Within DFT-r2SCAN, Sc11Pt4Au9 [#65] is found to have a distance between the nearest scandium and platinum atoms of 2.67 angstrom, a distance between the nearest platinum and gold atoms of 2.84 angstrom and a distance between the nearest scandium and gold atoms of 2.87 angstrom.